{"formula": "Tl3VSe2S2", "sg": "Fmm2", "xc": "r2SCAN+SOC", "unit cell volume (32 atoms) [Å³]": 910.6, "volume per atom [Å³]": 28.46}
{"formula": "PdNi3Ge2", "sg": "P4mm", "xc": "r2SCAN", "unit cell volume (6 atoms) [Å³]": 77.25}
{"formula": "RbKBrI", "sg": "P4/mmm", "xc": "PBEsol", "unit cell volume [Å³]": 168.3, "number of formula units Z": 1, "volume per atom [Å³]": 42.09}
{"formula": "GeClF", "sg": "Pnma", "xc": "rVV10", "unit cell volume [Å³]": 235.7, "number of atoms in the cell": 12, "volume per atom [Å³]": 19.64}
{"formula": "alpha-quartz SiO2", "sg": "P3221", "xc": "rigid-ion Morse (force field)", "volume of the unit cell (9 atoms) [Å³]": 114.1}
{"formula": "SrSn2Te3", "sg": "C2/m", "xc": "LDA", "cell volume V [Å³]": 387.6, "number of formula units Z": 2}
{"formula": "ordered Si0.25Ge0.75O2", "sg": "Immm", "xc": "PBE+D3(BJ)", "volume of the conventional unit cell [Å³]": 222.6, "number of atoms in the cell": 24, "volume per atom [Å³]": 9.274}
{"formula": "Mg2NaAlSe4", "sg": "I-42m", "xc": "r2SCAN", "unit cell volume [Å³]": 422.3, "number of formula units Z": 2}
{"formula": "BaSrMn2O6", "sg": "P63/mmc", "xc": "r2SCAN+U", "volume of the unit cell [Å³]": 244.4, "number of formula units Z": 2, "volume per atom [Å³]": 12.22}
{"formula": "ScHfZnCd", "sg": "P4mm", "xc": "r2SCAN", "unit cell volume [Å³]": 78.43, "number of formula units Z": 1, "volume per atom [Å³]": 19.61}
{"formula": "Ti2Co", "sg": "I4/mcm", "xc": "r2SCAN", "unit cell volume (Z = 4) [Å³]": 176.6}
{"formula": "BeCdSn4Zn2Te8", "sg": "P-1", "xc": "PBEsol", "unit cell volume [Å³]": 425.6, "number of atoms in the cell": 16}
{"formula": "LuNi4InSi", "sg": "F-43m", "xc": "r2SCAN", "cell volume [Å³]": 480.2, "number of formula units Z": 4}
{"formula": "RuCuAl4", "sg": "P4/nmm", "xc": "r2SCAN", "unit cell volume (Z = 2) [Å³]": 194.3}
{"formula": "Li4MnFe3O8", "sg": "P-1", "xc": "r2SCAN+U", "unit cell volume [Å³]": 144.8, "number of formula units Z": 1, "volume per atom [Å³]": 9.050}
{"formula": "ordered KCl0.8I0.2", "sg": "P4/mmm", "xc": "PET-OMAD-S (machine-learned potential)", "unit cell volume [Å³]": 324.5, "number of atoms in the cell": 10}
{"formula": "chalcopyrite MgGeP2", "xc": "PBEsol", "volume of the conventional unit cell [Å³]": 350.4, "number of atoms in the cell": 16}
{"formula": "Sr2SBr2", "sg": "C2/m", "xc": "rVV10", "cell volume V (10 atoms) [Å³]": 325.7}
{"formula": "VTa", "sg": "P-3m1", "xc": "PBEsol", "unit cell volume [Å³]": 63.36, "number of formula units Z": 2}
{"formula": "GdV", "sg": "C2/m", "xc": "r2SCAN", "unit cell volume (Z = 72) [Å³]": 3493}
{"formula": "wurtzite Si0.5Ge0.5", "sg": "P63mc", "xc": "optB88-vdW", "unit cell volume [Å³]": 88.66, "number of atoms in the cell": 4}
{"formula": "NbAsBr", "sg": "P3m1", "xc": "rev-vdW-DF2", "conventional cell volume (3 atoms) [Å³]": 67.42}
{"formula": "Cu5Re2O10", "sg": "P-1", "xc": "r2SCAN", "cell volume V [Å³]": 263.0, "number of formula units Z": 1, "volume per atom [Å³]": 15.47}
{"formula": "MgNi2O3", "sg": "Fm-3m", "xc": "r2SCAN", "cell volume V [Å³]": 1963, "number of atoms in the cell": 216, "volume per atom [Å³]": 9.090}
{"formula": "Pb4Cd2S3Se3", "sg": "C2/m", "xc": "r2SCAN", "unit cell volume [Å³]": 622.8, "number of atoms in the cell": 24, "volume per atom [Å³]": 25.95}
{"formula": "C18H10Te2", "sg": "P21/c", "xc": "rVV10", "cell volume V (60 atoms) [Å³]": 687.6}
{"formula": "CsCl-type LuIr", "xc": "PBEsol", "volume of the conventional unit cell [Å³]": 36.44, "number of atoms in the cell": 2}
{"formula": "Fe2Pt2Cu5Ni", "sg": "Pm", "xc": "EAM (force field)", "unit cell volume [Å³]": 121.3, "number of atoms in the cell": 10}
{"formula": "SnS", "sg": "Pnma", "xc": "PBEsol", "unit cell volume [Å³]": 187.8, "number of atoms in the cell": 8}
{"formula": "CaSi(BO3)2", "sg": "R-3", "xc": "r2SCAN", "unit cell volume (hexagonal axes) [Å³]": 282.3, "number of formula units Z": 3, "volume per atom [Å³]": 9.410}
{"formula": "rock salt LaS", "xc": "PET-OMat-S (machine-learned potential)", "unit-cell volume (8 atoms) [Å³]": 203.2}
{"formula": "Nb3MoRu5Co3", "sg": "Pmm2", "xc": "LDA", "unit cell volume [Å³]": 161.0, "number of formula units Z": 1, "volume per atom [Å³]": 13.42}